First-principles data

Q: What does r2SCAN give for RbHgPdF6 (C2)?
A: The site moments (Pd) is 0.61 μB.

Task: estimate the r2SCAN result for TaZrO₄ (No. 14).
Answer: site moments (Zr) 0.07 μB and site moments (Ta) 0.16 μB

Task: estimate the r²SCAN+U result for CaYMn2O6 (Pmn21).
Answer: site moments (Mn) 3.11 μB

Task: estimate the r²SCAN+U result for Rb2PuHCl6 (P-1).
Answer: site moments (Pu) 4.71 μB